r²SCAN gives LaMgNi2Sb2 [P-3m1] a lowest optical phonon at the zone centre (negative if imaginary) of 74.75 cm⁻¹. GGA-PBEsol gives CaH4Se2Br2 [C2/m] a lowest optical phonon at the zone centre (negative if imaginary) of -221.9 cm⁻¹, a mean electronic relative permittivity of 3.453 and a long-wavelength refractive index (mean over directions) of 1.858. GGA-PBEsol predicts that NbRu7 [P-6m2] has a lowest optical phonon at the zone centre (negative if imaginary) of 50.32 cm⁻¹, a resistivity from phonons at 300 K (in the basal plane) of 11.12 μΩ cm, a resistivity from phonons at 300 K (along c) of 27.91 μΩ cm, an electron-phonon coupling constant λ of 0.590 and an electrons' mean free path at 300 K of 6.075 nm. GGA-PBEsol predicts that Cd2Hg3Se8Zn3 [P3m1] has a lowest optical phonon at the zone centre (negative if imaginary) of 15.91 cm⁻¹, a mean lattice thermal conductivity at 300 K of 1.086 W/(m K), a lattice thermal conductivity across the c axis at 300 K of 1.305 W/(m K) and a mean lattice thermal conductivity at 300 K with a single isotope of each element of 1.100 W/(m K). HISS predicts that Hf2InZr [P4/mmm] has a lowest optical phonon at the zone centre (negative if imaginary) of 87.41 cm⁻¹. GGA-PBEsol gives Zr2AgAuZn2 [P-6m2] a lowest optical phonon at the zone centre (negative if imaginary) of 84.97 cm⁻¹. PET-OMat-S (machine-learned potential) gives CoIn2NiSb2 [R3m] (biaxially strained by -0.5% in the (10-10) plane) a lowest optical phonon at the zone centre (negative if imaginary) of 74.87 cm⁻¹. rVV10 gives ClCoTe [C2/m] a lowest optical phonon at the zone centre (negative if imaginary) of 91.53 cm⁻¹.